DFT results

Mn3W2Si (space group P63/mmc) / GGA-PBE (remark: other calculations of this phase find no net moment) / magnetic moment 4.18 μB/formula unit
In3Co2 (space group P-3m1) / GGA-PBEsol (remark: another spin order may be lower) / magnetic moment 0.66 μB/formula unit
Co3Fe2 (space group I4/mmm) / r²SCAN / magnetic moment 11.33 μB/formula unit
Mo2Ba3O9 (space group R-3c) / r²SCAN / magnetic moment 0.00 μB/formula unit
Ir8Co8Hf6Si7 (space group Fm-3m) / r²SCAN / magnetic moment 0.00 μB/formula unit
Mn4SrAs6 (space group P-1) / GGA-PBE (remark: another spin order may be lower) / magnetic moment 8.02 μB/formula unit
BiY4Sb3 (space group P63/mmc) / r²SCAN / magnetic moment 0.00 μB/formula unit
Ni5Ir (space group C2/m) / r²SCAN / magnetic moment 4.65 μB/formula unit
γ′-Fe4C / GGA-PBE / magnetic moment 8.05 μB/formula unit
Ca2IrMnO6 (space group P21/c) / PBE+U / magnetic moment 2.01 μB/formula unit
Co3Rh2Pd4 (space group R-3m) / r²SCAN / magnetic moment 9.24 μB/formula unit
M-type gadolinium orthotantalate / HSE (remark: the magnetic order is undecided) / magnetic moment 0.00 μB/formula unit
Mn3Fe6Ga3Ge2 (space group Cmcm) / r²SCAN / magnetic moment 25.28 μB/formula unit
Au12Pd5La2 (space group R-3m) / r²SCAN / magnetic moment 0.00 μB/formula unit
GaNaB2O5 (space group Cc) / r²SCAN / magnetic moment 0.00 μB/formula unit
CsLiHf2S5 (space group Cm) / r²SCAN+rVV10 / magnetic moment 0.00 μB/formula unit
V2O2S (space group I41md) / GGA-PBEsol (remark: another spin order may be lower) / magnetic moment 2.19 μB/formula unit
Nb4CoAl7 (space group P-3m1) / r²SCAN / magnetic moment 0.00 μB/formula unit
MoSeI (space group F-43m) / r²SCAN+D4 / magnetic moment 0.00 μB/formula unit
VThO4 (space group P4/nmm) / r²SCAN+U / magnetic moment 0.00 μB/formula unit
AlScN2 (space group P3m1) / r²SCAN+rVV10 / magnetic moment 0.00 μB/formula unit
MgV3O8 (space group C2/c) / r²SCAN+U / magnetic moment 0.00 μB/formula unit
GaPtRuMn (space group F-43m) / r²SCAN (remark: another spin order may be lower) / magnetic moment 4.16 μB/formula unit
RhCo4 (space group I4/m) / WC / magnetic moment 7.62 μB/formula unit
Cu3Ni2Co2 (space group Cm) / r²SCAN (remark: another spin order may be lower) / magnetic moment 4.78 μB/formula unit
diarsenic pentaselenide (space group Fdd2) / r²SCAN+rVV10 / magnetic moment 0.00 μB/formula unit
Bi3TlMg4 (space group P4/mmm) / r²SCAN / magnetic moment 0.00 μB/formula unit
CuNa2F4 (space group P21/c) / r²SCAN / magnetic moment 1.00 μB/formula unit
Zn2F5 (space group Cmmm) / GGA-PBEsol / magnetic moment 0.00 μB/formula unit
tetragonal RhTi / r²SCAN (remark: the magnetic order is undecided) / magnetic moment 0.00 μB/formula unit
Pr3NiCl3 (space group I4132) / r²SCAN+rVV10 (remark: 4f moments left out) / magnetic moment 0.00 μB/formula unit
AsP (space group P213) / GGA-PBE / magnetic moment 0.00 μB/formula unit